First-principles data

Q: What does r2SCAN give for tetragonal LaRhPdIn2 in P4/nmm?
A: The resistivity times mean free path along worst axis is 25.2 ×10⁻¹⁶ Ω m².

Q: What does r2SCAN give for rhombohedral YMg2AgAu4 in R-3m?
A: The resistivity times mean free path along worst axis is 18.6 ×10⁻¹⁶ Ω m².

Q: What does r2SCAN give for monoclinic Ba3Au3Ga in C2/m?
A: The resistivity times mean free path along worst axis is 48.2 ×10⁻¹⁶ Ω m².

Q: What does r2SCAN give for V2GaN in R-3m?
A: The resistivity times mean free path along worst axis is 51.8 ×10⁻¹⁶ Ω m².